Calculated properties

DFT-r2SCAN predicts that Y3Ni7Al2 [R-3m] has an energy above the convex hull of 19 meV/atom, a cohesive energy per atom of 4.83 eV atom⁻¹, a N(EF) of 0.68 per eV per atom, a bare Sommerfeld coefficient of 19.2 mJ/(mol K²) and a mass per unit volume of 6.80 g/cc.
r2SCAN+rVV10 gives La4SiPTe2 [P2/m] an energy above the convex hull of 1 meV/atom, a cohesive energy per atom of 5.44 eV atom⁻¹, a N(EF) of 0.32 per eV per atom, a bare Sommerfeld coefficient of 6.00 mJ/(mol K²), a mass per unit volume of 5.74 g/cc and a DFT+SOC formation energy of -1.648 eV atom⁻¹.
DFT-r2SCAN gives MgPt7Sb2 [I4/mmm] an energy above the convex hull of 17 meV/atom, a cohesive energy per atom of 5.11 eV atom⁻¹, a N(EF) of 0.44 per eV per atom, a bare Sommerfeld coefficient of 10.4 mJ/(mol K²), a mass per unit volume of 15.33 g/cc and a DFT+SOC formation energy of -0.413 eV atom⁻¹.
DFT-r2SCAN gives Ce3Pt3In2Sn [Amm2] an energy above the convex hull of 0.0 meV/atom, a cohesive energy per atom of 5.20 eV atom⁻¹, a N(EF) of 1.26 per eV per atom, a bare Sommerfeld coefficient of 26.73 mJ/(mol K²), a mass per unit volume of 10.81 g/cc and a DFT+SOC formation energy of -1.074 eV atom⁻¹.
PBEsol+DMFT at 600 K with a fixed double counting gives LiMgCr6GaC3 [P2/m] a percentage of magnetic-ion-derived states at the poorer edge of the DMFT gap Eg, reported as 0 if Eg is zero or set by a wide band of 0.00 % and an electronic heat capacity coefficient by DMFT of 28 mJ/(mol K²).
DFT-r2SCAN gives Mn2Au8Al [C2/m] an energy above the convex hull of 34 meV/atom, a cohesive energy per atom of 3.63 eV atom⁻¹, a N(EF) of 0.27 per eV per atom, a bare Sommerfeld coefficient of 6.9 mJ/(mol K²), a mass per unit volume of 15.34 g/cc and a DFT+SOC formation energy of -0.240 eV atom⁻¹.
DFT-r2SCAN predicts that Ba2EuTaO6 [R-3] has a S_vib at 50 K of 30 J/(mol K), a S_vib at 100 K of 92 J/(mol K), a S_vib at 200 K of 198 J/(mol K), a S_vib at 298 K of 276 J/(mol K), a S_vib at 600 K of 435 J/(mol K) and a S_vib at 1000 K of 558 J/(mol K).
r2SCAN+rVV10 predicts that non-crystalline gallium tin zinc oxide (Ga0.39Sn0.34Zn0.27O1.535) (remark: a learned potential made the glass) has a vibrational entropy S_vib at room temperature of 2.42 k_B per atom and an E_ZPE of 67.3 meV/atom.
DFT-r2SCAN predicts that Fe3Au2 [I4/mmm] has an energy above the convex hull of 29 meV/atom, a cohesive energy per atom of 4.14 eV atom⁻¹, a N(EF) of 0.44 per eV per atom, a bare Sommerfeld coefficient of 5.15 mJ/(mol K²), a mass per unit volume of 13.06 g/cc and a DFT+SOC formation energy of 0.019 eV atom⁻¹.
PBEsol+DMFT gives Co6BSnPb [F-43m] a γel of 59.319 mJ/(mol K²).
DFT-r2SCAN gives Fe2AlB2 [Cmmm] a constant-volume heat capacity at 100 K of 27.0 J/(mol K), a constant-volume heat capacity at 200 K of 67.5 J/(mol K), a constant-volume heat capacity at 298 K of 89.5 J/(mol K), a constant-volume heat capacity at 600 K of 113.0 J/(mol K) and a constant-volume heat capacity at 1000 K of 120.5 J/(mol K).
DFT-PBEsol gives Mg4TeSe3 [P-43m] a mean high-frequency relative permittivity of 5.002, a coefficient of linear expansion at room temperature averaged over the three principal axes of 4.723 ppm/K, a macroscopic Grüneisen parameter at room temperature of 0.459, a constant-pressure heat capacity at room temperature of 185.44 J/(mol K), an absolute entropy at 298.15 K of 276.96 J/(mol K) and an isotropically averaged refractive index n(λ → ∞) of 2.236.
r2SCAN+rVV10 gives BaBSe3 [C2/m] an energy above the convex hull of 108 meV/atom, a cohesive energy per atom of 4.33 eV atom⁻¹, a N(EF) of 0.10 per eV per atom, a bare Sommerfeld coefficient of 1.15 mJ/(mol K²) and a mass per unit volume of 4.46 g/cc.
PBEsol+DMFT predicts that VHf2SeS5 [Cm] (at 2 GPa) has a γel of 38.178 mJ/(mol K²).
DFT-PBEsol predicts that MgCdSe2 [Cm] has a coefficient of linear expansion at room temperature averaged over the three principal axes of 3.037 ppm/K, a macroscopic Grüneisen parameter at room temperature of 0.316, a constant-pressure heat capacity at room temperature of 94.24 J/(mol K) and an absolute entropy at 298.15 K of 153.92 J/(mol K).
DFT-r2SCAN gives NaCd(CO3)2 [C2/c] an energy above the convex hull of 82 meV/atom, a cohesive energy per atom of 4.89 eV atom⁻¹, a N(EF) of 0.31 per eV per atom, a bare Sommerfeld coefficient of 7.3 mJ/(mol K²) and a mass per unit volume of 3.47 g/cc.
DFT-r2SCAN predicts that Ca2PtZn [Amm2] has an energy above the convex hull of 13 meV/atom, a cohesive energy per atom of 3.53 eV atom⁻¹, a N(EF) of 0.51 per eV per atom, a bare Sommerfeld coefficient of 4.84 mJ/(mol K²), a mass per unit volume of 5.81 g/cc and a DFT+SOC formation energy of -0.674 eV atom⁻¹.
DFT-r2SCAN predicts that ZrRhPtCu [Pmmm] has an energy above the convex hull of 0.0 meV/atom, a cohesive energy per atom of 5.98 eV atom⁻¹, a N(EF) of 0.18 per eV per atom, a bare Sommerfeld coefficient of 1.68 mJ/(mol K²), a mass per unit volume of 12.4 g/cc and a DFT+SOC formation energy of -0.789 eV atom⁻¹.
DFT-r2SCAN predicts that sodium zinc orthosilicate (Na2ZnSiO4) [Pc] has a constant-volume heat capacity at 50 K of 24.0 J/(mol K), a constant-volume heat capacity at 100 K of 65.6 J/(mol K), a constant-volume heat capacity at 200 K of 119.2 J/(mol K), a constant-volume heat capacity at 298 K of 148.0 J/(mol K), a constant-volume heat capacity at 600 K of 181.6 J/(mol K) and a constant-volume heat capacity at 1000 K of 192.0 J/(mol K).
PBEsol+DMFT predicts that D022 WNi3 has a γel of 8.440 mJ/(mol K²).
r2SCAN+rVV10 gives Au2Bi3 [C2/c] an energy above the convex hull of 60 meV/atom, a cohesive energy per atom of 3.00 eV atom⁻¹, a N(EF) of 0.43 per eV per atom, a bare Sommerfeld coefficient of 5.00 mJ/(mol K²), a mass per unit volume of 12.31 g/cc and a DFT+SOC formation energy of 0.095 eV atom⁻¹.
DFT-r2SCAN gives Ti5ZnGa3 [P63/mcm] an energy above the convex hull of 15 meV/atom, a cohesive energy per atom of 4.17 eV atom⁻¹, a N(EF) of 0.66 per eV per atom, a bare Sommerfeld coefficient of 13.95 mJ/(mol K²) and a mass per unit volume of 6.01 g/cc.
r2SCAN, harmonic, at constant volume gives CaAl2O4 [P21/c] a harmonic phonon specific heat Cph at 298 K using the r2SCAN functional of 119.7 J/(mol K). Measurements on it find a heat capacity of 120.8 J/(mol K) (298.15 K).
DFT-r2SCAN gives Sc4PbC2S [P-6m2] an energy above the convex hull of 0.0 meV/atom, a cohesive energy per atom of 5.79 eV atom⁻¹, a N(EF) of 0.19 per eV per atom, a bare Sommerfeld coefficient of 3.60 mJ/(mol K²), a mass per unit volume of 5.38 g/cc and a DFT+SOC formation energy of -1.153 eV atom⁻¹.